DFT-r2SCAN predicts that Sr4Pt3Ag (Pmm2) has an imaginary part of the interband dielectric function at 3 eV of 9.4 and an imaginary part of the interband dielectric function at 5 eV of 4.3. r2SCAN with HSE06 band edges gives a P-on-F antisite defect (PF) in ZnSrPF (P4/nmm, No. 129) (under the most favorable growth conditions for the defect) a formation energy at the VBM for charge state +2 of 2.16 eV, a formation energy at the VBM for charge state +1 of 3.10 eV, a formation energy at the VBM for charge state 0 of 3.17 eV and a formation energy at the VBM for charge state -1 of 5.71 eV. r2SCAN shifted to the HSE06 gap gives ThCaK2O4 (P2/m, No. 10) a refractive index at 589 nm at 35° to the c axis of 1.77, a refractive index n along [010] at λ = 589 nm of 1.83 and a refractive index at 589 nm in a direction 17° from the a axis of 1.85. DFT-r2SCAN gives a neutral Sb monovacancy (VSb) in Cu2BaSb2 (I4/mmm, No. 139) (antimony-rich environment, lattice site 4d at (x, y, z) = (0, 0.5, 0.25)) a formation energy before geometry optimization of 1.19 eV and a change in net magnetic moment of 0.0 Bohr magnetons. DFT-r2SCAN gives SrLaCo (Cmcm) a lowest Γ-point phonon frequency excluding acoustic modes (imaginary reported as negative) of 14.41 cm⁻¹. r2SCAN+rVV10 predicts that a bilayer with BiOCl on top of GaGeTe has an E_bind of 12.0 meV/Å², a vdW gap width of 3.59 Å and an interfacial dipole of 0.0122 eV. DFT-r2SCAN predicts that Ca2CmTaO6 (Pc, No. 7) has a formation energy relative to the convex hull of 0.0 meV atom⁻¹, a cohesive energy per atom of 6.68 eV per atom, a density ρ of 7.52 g cm⁻³, a total magnetization of 7 μB per formula unit and a formation energy with SOC of -3.378 eV per atom. HSEsol gives a (001) film of Rb2HgGeSe4 (about 14 Å thick (on the ordered crystal's own axes), with Te for the outermost Se) (remark: doubtful: the cells may differ in a second way, such as a distortion that only some of them made, so their differences needn't come from the stated change) an ionisation energy of 4.83 eV.